DFT results

* BaCa2La (R3m): r²SCAN net magnetic moment 0.67 μB/formula unit
* monoclinic Ca7Ag24CuF48 (Cm): r²SCAN net moment 7.00 μB/formula unit
* monoclinic GeNb2O6 (Cc): r2SCANh M_tot per f.u. 0.00 μ_B
* Bi2SeS2 (R-3m): r2SCAN+rVV10 total magnetic moment 0.00 μB/formula unit